DFT results

Crystal	Space group	Functional	Result
PdTlPb6	I4/m	r²SCAN	unit-cell volume 929.9 Å³; number of formula units Z 4
tetragonal Tm<sub>5</sub>RuIn<sub>4</sub>	P4/mmm	r²SCAN	conventional cell volume (10 atoms) 238.5 Å³